Computed values

orthorhombic AlVMoO<sub>7</sub> in Pnma, orthorhombic | r2SCAN, with a core hole | average O 1s binding energy (core-hole method) 528.34 eV | range of O 1s core-level binding energies across sites 0.26 eV